{"formula": "O8ReScW", "sg": "P3m1", "xc": "r²SCAN+rVV10", "hull distance [meV atom⁻¹]": 5, "E_coh per atom [eV/atom]": 6.38, "mass density [g cm⁻³]": 5.24, "formation energy per atom including spin-orbit coupling [eV/atom]": -2.421}
{"formula": "C6H2Br2N2O", "sg": "P2_12_12_1", "xc": "rev-vdW-DF2", "calculated band gap [eV]": 2.00}
{"formula": "Na4SnGe2S6", "sg": "C2", "xc": "DFT (r2SCAN)", "me*[010] [mₑ]": 0.51, "electron effective mass in a direction tilted 15 degrees from the perpendicular to the ab plane [mₑ]": 0.59, "electron effective mass in a direction tilted 15 degrees from the a axis [mₑ]": 2.1}
{"formula": "BaY2F8", "sg": "C2/m", "xc": "DFT (r2SCAN)", "Frohlich constant for electrons": 5.82, "Fröhlich polaron coupling constant for holes": 14.1, "average LO phonon energy [meV]": 47}
{"formula": "NbTa2W8", "sg": "C2/m", "xc": "DFT (PBEsol)", "calculated band gap [eV]": 0.00}
{"formula": "AgCl6InMn", "sg": "P4_2nm", "xc": "r²SCAN+U", "TCW [K]": -12}
{"formula": "film of TaNi2Ga on Ge(100)", "xc": "DFT (r2SCAN)", "interfacial energy [J/m^2]": 0.95}
{"formula": "Y6IrI10", "sg": "P-1", "case": "(010) surface, ending in I over I and Y, from the bulk band edges", "xc": "hybrid DFT (HSE06)", "VBM depth below vacuum [eV]": 4.23}
{"formula": "Na2NpO4Sr", "sg": "P2/m", "xc": "DFT (r2SCAN)", "me*[010] [mₑ]": 2.5, "electron effective mass me* at 3° from c [mₑ]": 2.9, "conduction-band effective mass 3° off the bc-plane normal [mₑ]": 7.5}
{"formula": "RbCsZnO2", "sg": "I4mm", "xc": "N12", "lowest zone-center optical phonon frequency (negative if imaginary) [cm^-1]": 54.52}
{"formula": "CrPt", "sg": "P4/mmm", "case": "uniaxial [001] strain of -3%", "xc": "mBEEF", "V/N [Å³/atom]": 13.7}
{"formula": "Cu3Zn", "sg": "Pm-3m", "xc": "MACE-MPA-0 (machine-learned potential)", "V/N [Å³/atom]": 12.5}